DFT results

orthorhombic CaO6SrTi2 (space group Pmc2_1), element: O, temperature: 1200, vacancies: 2; PET-MAD, by classical dynamics; log10 of O's tracer diffusion coefficient (or its upper limit) at 1200 K with 2% of its sites empty, in dynamics under a universal potential: -6.52 cm²/s; log10 of O's ionic conductivity (or its upper limit) at 1200 K with 2% of its sites empty, in dynamics under a universal potential: -0.95 S/cm; activation energy of O's diffusion with 2% of its sites empty, in dynamics under a universal potential: 0.48 eV